r2SCAN predicts that Bi2O6Se (Ccce, No. 68) has an O a-axis RMS displacement at 298 K of 0.108 Å, a square root of the b-axis mean-square displacement of O at 298 K of 0.103 Å and an rms vibrational amplitude of oxygen in the c direction at 298 K of 0.105 Å.
r²SCAN+rVV10 predicts that TeSe5 (C2, No. 5) has a square root of the b-axis mean-square displacement of Te at 298 K of 0.132 Å, an rms vibrational amplitude of tellurium in the c direction at 298 K of 0.105 Å, a square root of the b-axis mean-square displacement of Se at 298 K of 0.143 Å and an rms vibrational amplitude of selenium in the c direction at 298 K of 0.108 Å.
r²SCAN+rVV10 predicts that BaB2Se4 (Cc, No. 9) has a Ba a-axis RMS displacement at 298 K of 0.160 Å, a square root of the b-axis mean-square displacement of Ba at 298 K of 0.132 Å, an rms vibrational amplitude of barium in the c direction at 298 K of 0.124 Å, a B a-axis RMS displacement at 298 K of 0.118 Å, a square root of the b-axis mean-square displacement of B at 298 K of 0.115 Å and an rms vibrational amplitude of boron in the c direction at 298 K of 0.100 Å.
r²SCAN+U predicts that MnHf4P6O24 (R-3, No. 148) has an rms vibrational amplitude of oxygen in the c direction at 298 K of 0.109 Å and a root mean square atomic displacement (O, ⊥ c, 298 K) of 0.107 Å.
r2SCAN gives LaScGe (I4/mmm) an rms vibrational amplitude of lanthanum in the c direction at 298 K of 0.082 Å, a root mean square atomic displacement (La, ⊥ c, 298 K) of 0.087 Å, an rms vibrational amplitude of scandium in the c direction at 298 K of 0.106 Å, a root mean square atomic displacement (Sc, ⊥ c, 298 K) of 0.094 Å, an rms vibrational amplitude of germanium in the c direction at 298 K of 0.088 Å and a root mean square atomic displacement (Ge, ⊥ c, 298 K) of 0.087 Å.
r2SCAN gives In2BaO4 (Pnma, No. 62) an O a-axis RMS displacement at 298 K of 0.080 Å, a square root of the b-axis mean-square displacement of O at 298 K of 0.076 Å and an rms vibrational amplitude of oxygen in the c direction at 298 K of 0.081 Å.
r2SCAN predicts that SnGeO4 (Cmmm) has a Sn a-axis RMS displacement at 298 K of 0.056 Å, a square root of the b-axis mean-square displacement of Sn at 298 K of 0.056 Å, an rms vibrational amplitude of tin in the c direction at 298 K of 0.044 Å, a Ge a-axis RMS displacement at 298 K of 0.050 Å, a square root of the b-axis mean-square displacement of Ge at 298 K of 0.060 Å and an rms vibrational amplitude of germanium in the c direction at 298 K of 0.051 Å.
r2SCAN gives Sr2MgRhO6 (I4/m) an rms vibrational amplitude of strontium in the c direction at 298 K of 0.086 Å, a root mean square atomic displacement (Sr, ⊥ c, 298 K) of 0.087 Å, an rms vibrational amplitude of magnesium in the c direction at 298 K of 0.066 Å, a root mean square atomic displacement (Mg, ⊥ c, 298 K) of 0.068 Å, an rms vibrational amplitude of rhodium in the c direction at 298 K of 0.054 Å and a root mean square atomic displacement (Rh, ⊥ c, 298 K) of 0.055 Å.
r2SCAN gives β-Al9Mn3Si an rms vibrational amplitude of manganese in the c direction at 298 K of 0.059 Å, a root mean square atomic displacement (Mn, ⊥ c, 298 K) of 0.061 Å, an rms vibrational amplitude of aluminum in the c direction at 298 K of 0.082 Å, a root mean square atomic displacement (Al, ⊥ c, 298 K) of 0.076 Å, an rms vibrational amplitude of silicon in the c direction at 298 K of 0.060 Å and a root mean square atomic displacement (Si, ⊥ c, 298 K) of 0.072 Å.